According to DFT-PBEsol, Na3GaTe4 (I-42m) has a unit-cell volume (Z = 2) of 575.3 Å³.
At the PET-OMat-S (machine-learned potential) level, Li2EuGeS4 (I-42m) shows a unit-cell volume of 333.0 Å³ and a number of formula units Z of 2.
At the DFT-r2SCAN level, Pt2CuAl (P4/mmm) shows a unit-cell volume of 55.00 Å³ and a number of formula units Z of 1.
At the DFT-r2SCAN level, Bi7O6F9 (#39) shows a unit-cell volume of 1382 Å³ and a number of atoms in the cell of 88.